Simulation summary

Nb-Mo-Ru compound Nb₆MoRu (space group No. 47) | MACE-MPA-0 (machine-learned potential) | unit cell volume 138.1 Å³ | number of formula units Z 1
Ti-Mo-Mn compound Ti₃MoMn₄ (space group No. 69) | SevenNet-0 (machine-learned potential) | unit cell volume (Z = 8) 850.2 Å³